First-principles data

Calculations on rhombohedral Bi2Sb2Te3 in R-3m with PBE yield a unit-cell volume (hexagonal axes) of 721.4 Å³ and a number of atoms in the cell of 21.
Calculations on monoclinic ordered ZnS0.1Se0.8Te0.1 in Cm with PBEsol yield a unit cell volume (40 atoms) of 904.0 Å³.
Calculations on cubic perovskite strontium hafnium oxide with PBE yield a unit cell volume (5 atoms) of 71.79 Å³.
Calculations on cubic Ag3NbS4 in I-43m with PBEsol yield a volume of the conventional unit cell (16 atoms) of 290.7 Å³ and a volume per atom of 18.17 Å³.
Calculations on ZnSnO3 in C2/m with PBEsol yield a conventional cell volume (Z = 4) of 255.6 Å³.
With r²SCAN+U, we obtain for Na3VNF5 in P-1 a cell volume V (Z = 2) of 275.4 Å³ and a volume per atom of 13.77 Å³.
With PBE, we obtain for cubic CaYTc4 in F-43m a volume of the conventional unit cell of 444.5 Å³, a number of atoms in the cell of 24 and a volume per atom of 18.52 Å³.
Calculations on ScGaO3 in Pnma with MACE-MPA-0 (machine-learned potential) yield a unit cell volume of 207.1 Å³ and a number of atoms in the cell of 20.
With optB88-vdW, we obtain for tetragonal thallium monoselenide a volume of the conventional unit cell of 470.1 Å³ and a number of atoms in the cell of 16.
With PBEsol, we obtain for orthorhombic Hf2Pt3Ni3 in Pmmm a cell volume V (8 atoms) of 113.3 Å³.
With r2SCAN, we obtain for orthorhombic MgCdSSe in Pmm2 a cell volume of 102.8 Å³, a number of formula units Z of 1 and a volume per atom of 25.69 Å³.
Calculations on orthorhombic LiPt3O6 in Cmmm with r2SCAN yield a unit-cell volume of 225.0 Å³ and a number of formula units Z of 2.
Calculations on GeSiO4 in I41md with SevenNet-0 (machine-learned potential) yield a cell volume V (24 atoms) of 212.5 Å³.
With r2SCAN, we obtain for triclinic RaSrBiCmO6 in P-1 a unit-cell volume of 326.4 Å³ and a number of atoms in the cell of 20.
Calculations on orthorhombic yttrium sesquioxide in Pbca with r2SCAN yield a unit cell volume (Z = 8) of 572.0 Å³.
Calculations on cubic NaPb2O6I in Fm-3m with PBEsol yield a unit-cell volume of 535.2 Å³ and a number of formula units Z of 4.
With r²SCAN+rVV10, we obtain for tetragonal OsInGa2 in P4_2/mnm a unit-cell volume of 303.4 Å³ and a number of atoms in the cell of 16.
Calculations on triclinic C6H12Bi2O8 in P-1 with rVV10 yield a cell volume V (Z = 1) of 324.2 Å³.
With PBEsol, we obtain for half-Heusler MgPdSb in F-43m a unit cell volume (Z = 4) of 246.2 Å³.
Calculations on tetragonal Ge2C in I-4m2 with GFN1-xTB (tight binding) yield a volume of the conventional unit cell of 193.6 Å³, a number of atoms in the cell of 12 and a volume per atom of 16.13 Å³.
With r2SCAN, we obtain for tetragonal HfVO4 in P-4m2 a volume of the unit cell of 60.88 Å³ and a number of atoms in the cell of 6.
Calculations on Ru3Co2Ni in P4/mmm with PBE yield a cell volume of 75.06 Å³ and a number of formula units Z of 1.
Calculations on triclinic Ir4Bi3SbP4 in P1 with HSE06 yield a volume of the unit cell of 230.3 Å³ and a number of atoms in the cell of 12.
Calculations on orthorhombic TiNiSi4 in Amm2 with SevenNet-l3i5 (machine-learned potential) yield a conventional cell volume of 160.5 Å³ and a number of atoms in the cell of 12.
Calculations on CaGeF6 in R-3 with r2SCAN yield a unit cell volume (hexagonal axes, Z = 3) of 343.7 Å³.
Calculations on tetragonal MoW6Al in P4/mmm with MACE-MPA-0 (machine-learned potential) yield a unit cell volume (Z = 1) of 127.0 Å³.
Calculations on Ag3TaS3Te in R3m with r2SCAN yield a unit cell volume (hexagonal axes, Z = 3) of 693.5 Å³.
Calculations on CsBeCl3 in Cmc21 with PBEsol yield a volume of the unit cell (20 atoms) of 579.9 Å³.
With r2SCAN, we obtain for Bi3WO7 in C2 a unit cell volume (Z = 4) of 651.2 Å³.
Calculations on rhombohedral AgScTe2 in R3m with HSE06 yield a unit cell volume (hexagonal axes, 12 atoms) of 352.0 Å³.
Calculations on monoclinic potassium lead chloride in P2_1/c with SCAN (remark: it relaxed far from the starting structure) yield a cell volume (Z = 4) of 876.2 Å³.
With PBE, we obtain for Sc2SiGeO7 in Cm a unit cell volume of 270.5 Å³ and a number of formula units Z of 2.